Compound	Symmetry	Case	Functional	Result
InSiS3	P-31m, trigonal	for T = 600 K	r2SCAN+rVV10	median group velocity of heat-carrying phonons along the direction of highest thermal conductivity 2.9 km/s; κ-weighted median phonon lifetime for transport along the most conductive direction 12 ps
NdPS	Pnma, orthorhombic	for T = 300 K	DFT-r2SCAN	median group speed of heat-carrying modes in the direction of poorest heat conduction 1.9 km/s; τ_median of heat carriers along the axis of smallest κ 21 ps
GeSe	R-3m, rhombohedral	for T = 300 K	r2SCAN+rVV10	median group velocity of heat-carrying phonons along the direction of highest thermal conductivity 1.7 km/s; κ-weighted median phonon lifetime for transport along the most conductive direction 14 ps
Cs2Al2O(PO4)2	P-1, triclinic	for T = 300 K	DFT-r2SCAN	median group speed of heat-carrying modes in the direction of poorest heat conduction 1.5 km/s; τ_median of heat carriers along the axis of smallest κ 5.3 ps
RbLuO2	R-3m, rhombohedral	for T = 600 K	DFT-r2SCAN	median group velocity of heat-carrying phonons along the direction of highest thermal conductivity 1.9 km/s; κ-weighted median phonon lifetime for transport along the most conductive direction 3.6 ps
SrHo2S4	Pnma, orthorhombic	for T = 300 K	DFT-r2SCAN	median group velocity of heat-carrying phonons along the direction of highest thermal conductivity 1.6 km/s; κ-weighted median phonon lifetime for transport along the most conductive direction 9.2 ps
Ca2P2Se6	R-3, rhombohedral	for T = 600 K	r2SCAN+rVV10	median group velocity of heat-carrying phonons along the direction of highest thermal conductivity 1.5 km/s; κ-weighted median phonon lifetime for transport along the most conductive direction 5.0 ps
HfNF	P2_1/c, monoclinic	for T = 600 K	DFT-r2SCAN	median group velocity of heat-carrying phonons along the direction of highest thermal conductivity 3.0 km/s; κ-weighted median phonon lifetime for transport along the most conductive direction 0.71 ps
LuP3O9	Cc, monoclinic	for T = 300 K	DFT-r2SCAN	median vg of heat-carrying phonons 1.9 km/s
MnPt3O8	R-3m	at 300 K	r2SCAN+rVV10	median group speed of heat-carrying modes in the direction of poorest heat conduction 1.1 km/s; τ_median of heat carriers along the axis of smallest κ 58 ps
InS	P6_3/mmc, hexagonal	for T = 600 K	r2SCAN+rVV10	median group speed of heat-carrying modes in the direction of poorest heat conduction 1.1 km/s; τ_median of heat carriers along the axis of smallest κ 37 ps
BiAuO3	Pbcm, orthorhombic	for T = 300 K	DFT-r2SCAN	median group velocity of heat-carrying phonons along the direction of highest thermal conductivity 1.6 km/s; κ-weighted median phonon lifetime for transport along the most conductive direction 3.6 ps
Sr2CuO2Cl2	I4/mmm, tetragonal	for T = 300 K	DFT-r2SCAN	median group velocity of heat-carrying phonons along the direction of highest thermal conductivity 2.5 km/s; κ-weighted median phonon lifetime for transport along the most conductive direction 5.2 ps
CdBe4Te5	I-4m2, tetragonal	for T = 600 K	r2SCAN+rVV10	median group speed of heat-carrying modes in the direction of poorest heat conduction 1.9 km/s; τ_median of heat carriers along the axis of smallest κ 69 ps
Cr3MoSe8	Pm, monoclinic	for T = 600 K	r2SCAN+rVV10	median group speed of heat-carrying modes in the direction of poorest heat conduction 1.3 km/s; τ_median of heat carriers along the axis of smallest κ 33 ps
Sc2(SeO3)3	P6_3/m, hexagonal	for T = 300 K	DFT-r2SCAN	median vg of heat-carrying phonons 2.0 km/s
Ca3AlP3	Pnma, orthorhombic	for T = 300 K	DFT-r2SCAN	median group velocity of heat-carrying phonons along the direction of highest thermal conductivity 2.1 km/s; κ-weighted median phonon lifetime for transport along the most conductive direction 4.5 ps
Ag3Mg2PtO6	C2/m, monoclinic	for T = 300 K	DFT-r2SCAN	median group speed of heat-carrying modes in the direction of poorest heat conduction 1.8 km/s; τ_median of heat carriers along the axis of smallest κ 29 ps
Ba2ZnAs2	Cmc2_1, orthorhombic	for T = 300 K	r2SCAN+rVV10	median group speed of heat-carrying modes in the direction of poorest heat conduction 1.4 km/s; τ_median of heat carriers along the axis of smallest κ 14 ps
MnVP2O7	C2, monoclinic	for T = 300 K	r2SCAN+U	median vg of heat-carrying phonons 3.2 km/s
K2Mg(H2P2O7)2·2H2O	P-1, triclinic	for T = 300 K	DFT-r2SCAN	median vg of heat-carrying phonons 2.1 km/s
MnSb2S4	Pnma	at 300 K	DFT-r2SCAN	median group speed of heat-carrying modes in the direction of poorest heat conduction 1.3 km/s; τ_median of heat carriers along the axis of smallest κ 32 ps
Janus SnSeS	-	for T = 300 K	r2SCAN+rVV10	median group velocity of heat-carrying phonons along the direction of highest thermal conductivity 2.4 km/s; κ-weighted median phonon lifetime for transport along the most conductive direction 14 ps
Rb6Si2O7	P2_1/c, monoclinic	for T = 300 K	DFT-r2SCAN	median vg of heat-carrying phonons 2.0 km/s; median relaxation time of heat-carrying phonons 4.4 ps